Simulation summary

1. PtNi2Fe (I4/mmm): r2SCAN meta-GGA formation energy -0.19 eV per atom
2. amorphous As28Sb8Te40Se24: r2SCAN+rVV10 (remark: a learned potential made the glass) density 5.23 g/cm³
3. ScRu5Ga4 (P4/mmm): r2SCAN meta-GGA permittivity at 633 nm (ε1) 1.4, permittivity at 633 nm (ε2) 7.3
4. AlIn3N2As2 (Cm), with the lattice vectors of Ga3AlN2As2: DFT (PBEsol) lowest optical phonon at the zone centre (negative if imaginary) 32.12 cm⁻¹
5. PtPd5Sb2 (Pbam): r2SCAN meta-GGA nearest neighbours (Pd–Pd) 2.83 Å, nearest neighbours (Pt–Sb) 2.83 Å
6. MgP4O6Cl10 (P-1): r2SCAN+rVV10 mean Bader basin volume (Mg) 4.6 Å³, mean Bader basin volume (P) 4.6 Å³, mean Bader basin volume (O) 17.5 Å³, mean Bader basin volume (Cl) 32.3 Å³
7. Sr2ThAg2S5 (C2/m): r2SCAN meta-GGA volume 24.4 Å³ per atom
8. BiNa6K6Sb3 (Cm): DFT (PBEsol) (remark: doubtful: the gap is so narrow that the bands may be inverted) mean electron effective mass 0.07 electron masses
9. Mo2GeC (P63/mmc): r2SCAN meta-GGA electrons per atom (filled shells, C 2p) 3.1, band centre from the Fermi level (filled shells, C 2p) -5.73 eV
10. AlB (Cmcm): r2SCAN meta-GGA formation energy 0.14 eV per atom
11. monoclinic gallium(III) sulfide, vacant S site, Wyckoff site 4a, x = 0.2, y = 0.09, z = 0.63: HSE06 hybrid DFT (remark: further charges may be stable) transition level above valence band (+2/0) 0.63 eV, transition level below conduction band (+2/0) 2.32 eV, transition level above valence band (0/-2) 2.51 eV, transition level below conduction band (0/-2) 0.43 eV
12. tin(II) oxide carbodiimide (Sn2O(CN2)) (Pccn): r2SCAN meta-GGA highest phonon frequency 2170 cm-1, highest longitudinal phonon frequency at gamma 2170 cm-1, mean phonon frequency 428 cm-1, Debye temperature of the mean phonon frequency 821 K, widest phonon gap 678 cm-1, zero point energy 79.6 meV/atom
13. Hf2Y3CsO9 (R-3m): r2SCAN+rVV10, with faces that a learned potential relaxed and DFT didn't formation energy of a 5 nm particle, from slabs that a learned potential relaxed and DFT didn't -3.523 eV per atom
14. ZrPt3S8 (P-3m1): HSE06+D3(BJ) volume 18.7 Å³ per atom
15. C11H13N5NiOS4 (P21): r2SCAN+rVV10 formation energy -0.12 eV per atom
16. Pb2BO3Br (P321): DFT-LDA mean electron effective mass 0.95 electron masses
17. C14 Co2Ta: r2SCAN meta-GGA density 12.89 g/cm³, cohesive energy 5.90 eV/atom, states at Fermi level 1.11 per eV per atom [experiment: Co2Ta (α, MgZn2 type, P63/mmc): density 12.73 g/cm³ (X-ray density, X-ray diffraction)]
18. SrTe3O8 (P42/m): HSE06 hybrid DFT calculated least direct gap 3.76 eV
19. Zn2Cd3Te5 (R3m), uniaxially strained by +3% along [11-20]: r2SCAN meta-GGA lowest optical phonon at the zone centre (negative if imaginary) 22.22 cm⁻¹
20. C14H6K2O18Tb2 (P-1): r2SCAN+rVV10 mean Bader charge (K) 0.90 e, mean Bader charge (Tb) 2.32 e, mean Bader charge (H) 0.46 e, mean Bader charge (C) 0.99 e, mean Bader charge (O) -1.28 e
21. YPtSb (110) (F-43m)/CuInS2 (110) (I-42d): r2SCAN+rVV10 work of separation 1.24 J/m², shortest distance across 2.56 Å, interface dipole -1.04 eV
22. Nb3VSn2C2 (P3m1): r2SCAN meta-GGA (remark: metallic, and in good metals electrons carry most of the heat) bulk over shear modulus 1.98, longitudinal sound speed 5.65 km/s, transverse sound speed 3.11 km/s, mean sound speed 3.46 km/s, Debye temperature 415 K, minimum lattice thermal conductivity 1.1 W/(m K)
23. Ca2Cu3Si2 (C2/m): r2SCAN meta-GGA interband ε2 (0.5 eV) 28, interband ε2 (0.75 eV) 37, interband ε2 (1 eV) 26, interband ε2 (1.25 eV) 20, interband ε2 (1.5 eV) 21, interband ε2 (2 eV) 14
24. AuCuF4 (P-1), T/K = 300: r2SCAN meta-GGA median free path (heat carriers) 6.6 nm, median speed (heat carriers) 1.5 km/s, median lifetime (heat carriers) 4.3 ps
25. GaN (0001)A (P63mc) on top of Ar (111) (Fm-3m), lattice match 2: r2SCAN+rVV10 with HSE06 band edges valence offset (film less substrate) 3.99 eV, conduction offset (film less substrate) -3.22 eV
26. Nb6Mg3O11 (P-3m1), Al atom occupying a Mg lattice site (6-fold site), site fraction 1/6: vdW-DF2 substitution energy 0.74 eV
27. Ge5Te6 (R-3m): r2SCAN+rVV10 absorption of a small sphere in water (400 to 700 nm) 7.2 μm²/μm³, absorption of a small sphere in water (700 to 1350 nm) 3.0 μm²/μm³
28. Ca4P6N12S (I-43m), electrons: HSE06 with spin–orbit coupling highest power factor over relaxation time (300 K) 5.9 ×10¹⁰ W/(m K² s), highest power factor over relaxation time (600 K) 14 ×10¹⁰ W/(m K² s), highest power factor over relaxation time (900 K) 23 ×10¹⁰ W/(m K² s)
29. Al4Ni2MoTi (Pmm2), neutral vacant Al site (next to 4 Al, 2 Mo, 6 Ni and 2 Ti), calculated in a cell of 32 atoms: PBEsol+DMFT largest lasting moment of a d shell in the paramagnet 0.219 μB, largest instantaneous moment of a d shell 1.756 μB
30. MnZnF6 (P-31c): r2SCAN+U elastic constant (C11) 79.0 GPa, elastic constant (C12) 19.8 GPa, elastic constant (C13) 33.4 GPa, elastic constant (C33) 122 GPa, elastic constant (C44) 45.2 GPa, elastic constant (C15) -7.4 GPa
31. Co (111) (Fm-3m) contact to MnTe (10-12) (P63/mmc): r2SCAN+rVV10 with HSE06 band edges (remark: this method failed a lab check: a barrier's change between two metals on one substrate) electron barrier 0.467 eV, hole barrier 0.598 eV
32. Sr6ScAlB6O18 (R-3), Mg atom occupying a Sc lattice site: r2SCAN with HSE06 band edges (remark: further charges may be stable) unpaired electrons (charge 0) 1, unpaired electrons (charge -1) 0.00